Cs2Sr(CO3)2 (R-3m) was studied in r²SCAN, where its energy separation ΔE to the next valence band equals 0.10 eV. Within r²SCAN, Ba3Rh(BO3)3 (R-3) is found to have an energy separation ΔE to the next valence band of 0.14 eV. Hg2Te2O7 (C2/c) was studied in r²SCAN, where its energy separation ΔE to the next valence band equals 0.00 eV. FrH2I (Pmmn) was studied in r²SCAN+rVV10, where its energy separation ΔE to the next valence band equals 0.00 eV. Within r²SCAN, PbZrO3 (I4/mcm) is found to have an energy separation ΔE to the next valence band of 0.83 eV. Nd7S6Cl9 (P2/c) was studied in r²SCAN+rVV10, where its energy separation ΔE to the next valence band equals 0.12 eV. Within r²SCAN, CsK2B4PO10 (P-1) is found to have an energy separation ΔE to the next valence band of 0.01 eV. Within r²SCAN+rVV10, Cs2CdBr2Cl2 (I4/mmm) is found to have an energy separation ΔE to the next valence band of 0.05 eV. Al2GeSe (I-42d) was studied in r²SCAN, where its energy separation ΔE to the next valence band equals 0.00 eV. Ba3(VO)2(PO4)4 (P-1) was studied in r²SCAN, where its energy separation ΔE to the next valence band equals 0.13 eV. FrAuSiS3 (C2/m) was studied in r²SCAN+rVV10, where its energy separation ΔE to the next valence band equals 0.25 eV. C3H9Br2N (P21/c) was studied in r²SCAN+rVV10, where its energy separation ΔE to the next valence band equals 0.00 eV.